* SrCd3O4 [R-3m]: HSE06 cell volume V (hexagonal axes, 24 atoms) 333.4 Å³, volume per atom 13.89 Å³
* SrBi2ZrO6 [R-3]: LDA conventional cell volume (hexagonal axes) 467.8 Å³, number of formula units Z 3, volume per atom 15.59 Å³
* SiC [P63/mmc]: PET-OMat-S (machine-learned potential) unit cell volume (4 atoms) 33.94 Å³
* α-ZrSi: WC cell volume (8 atoms) 139.2 Å³, volume per atom 17.41 Å³
* BeHg3Te4 [P3m1]: PBEsol cell volume V (8 atoms) 250.4 Å³
* Co7In [Fm-3m]: TM cell volume V (Z = 4) 376.4 Å³, volume per atom 11.76 Å³
* Cu2SnTe3 [Imm2]: r2SCAN conventional cell volume 344.6 Å³, number of atoms in the cell 12
* Heusler Co2ZrSn [Fm-3m]: r2SCAN volume of the unit cell (16 atoms) 245.4 Å³
* MgCdZn2S4 [I-4]: r2SCAN+rVV10 cell volume 342.9 Å³, number of atoms in the cell 16
* stillwellite-type BaBPO5: r2SCAN volume of the conventional unit cell (24 atoms) 308.6 Å³
* Sr2Mg2GaSn [Pmc21]: r2SCAN unit-cell volume 341.3 Å³, number of atoms in the cell 12
* RbHS [P21/m]: PBEsol+D3 unit cell volume (Z = 2) 149.6 Å³
* rutile WO2 [P42/mnm]: AM05 volume of the conventional unit cell (6 atoms) 65.80 Å³
* Sr2CoCu [R3m]: PBEsol conventional cell volume (hexagonal axes, Z = 3) 338.4 Å³
* Zr3Co3Ge2Si [P-6]: PBEsol unit-cell volume 133.2 Å³, number of atoms in the cell 9, volume per atom 14.80 Å³
* HfZrOs2 [Amm2]: r2SCAN volume of the conventional unit cell 143.4 Å³, number of formula units Z 2